First-principles data

Crystal & Symmetry & Functional & Remark & Result \\
\hline
In$_3$SbP$_3$As & Amm2 & GAM & doubtful: it relaxed to a cell whose proportions differ from the given one's by over 8% & conventional cell volume (Z = 2) 448.8 Å³ \\
TaZr2S6 & P-3m1 & r2SCAN+D3(BJ) & - & conventional cell volume 193.7 Å³; number of atoms in the cell 9 \\
PbSiGe2 & P-4m2 & MS2 & - & conventional cell volume (4 atoms) 103.4 Å³ \\
La2InGa & Fm-3m & LDA & - & conventional cell volume 436.6 Å³; number of atoms in the cell 16 \\
Tl$_2$RaGeTe$_4$ & P$\bar{4}$2$_1$c & r²SCAN & - & conventional cell volume (16 atoms) 589.1 Å³; volume per atom 36.82 Å³ \\
C$_{14}$H$_7$NaO$_8$ & P$\bar{1}$ & r2SCAN+rVV10 & - & conventional cell volume 569.4 Å³; number of atoms in the cell 60 \\
2H-copper indium oxide & - & PBEsol & - & conventional cell volume (Z = 2) 109.5 Å³ \\
Cs$_2$CuNiAs$_2$ & P1 & PET-OMat-S (machine-learned potential) & - & conventional cell volume 188.6 Å³; number of formula units Z 1 \\
K$_4$Cu$_8$Te$_{11}$ & C2/m & r2SCAN+rVV10 & - & conventional cell volume 2451 Å³; number of formula units Z 4 \\
BaSrAgBi & F$\bar{4}$3m & PBEsol & - & conventional cell volume 530.5 Å³; number of formula units Z 4 \\
In4AlP3Sb2 & Cm & PBE & - & conventional cell volume 578.7 Å³; number of atoms in the cell 20 \\
ordered Hf$_{0.5}$Ti$_{0.5}$O$_2$ & C2/m & PET-OMAD-S (machine-learned potential) & - & conventional cell volume (24 atoms) 300.9 Å³ \\